Simulation summary

crystal	symmetry	theory	result
NbCr$_4$Sn	F-43m	r²SCAN	400–700 nm absorption cross section per volume of a sphere in water in the small-particle limit 9.6 μm²/μm³; 700–1350 nm absorption cross section per volume of a sphere in water in the small-particle limit 2.6 μm²/μm³
Eu3In2O7	Cmc21	HSE	calculated energy band gap 0.00 eV